DFT results

- AuInSe₂ in R3̄m: r²SCAN+rVV10 volume of the conventional unit cell (hexagonal axes) 324.7 Å³, number of atoms in the cell 12, volume per atom 27.06 Å³
- Cr₂Ga₃Si in P4/mmm: r2SCAN volume of the conventional unit cell 183.8 Å³, number of atoms in the cell 12
- C₃Si in R3m: optB88-vdW volume of the conventional unit cell (hexagonal axes, 12 atoms) 98.79 Å³
- CeFeO₃ in Pnma: r²SCAN+U volume of the conventional unit cell 239.4 Å³, number of formula units Z 4, volume per atom 11.97 Å³
- W4Ag in I4/m: r2SCAN volume of the conventional unit cell 161.7 Å³, number of atoms in the cell 10
- Zr₄InGa in C2/m: SevenNet-0 (machine-learned potential) (remark: doubtful: it relaxed to a cell whose proportions differ from the given one's by over 8%) volume of the conventional unit cell 261.1 Å³, number of atoms in the cell 12
- cubic SrF₂: PET-MAD-S 1.6 (machine-learned potential) volume of the conventional unit cell 194.6 Å³, number of formula units Z 4
- TiSiO4 in Cmmm: PBE volume of the conventional unit cell (12 atoms) 113.0 Å³, volume per atom 9.417 Å³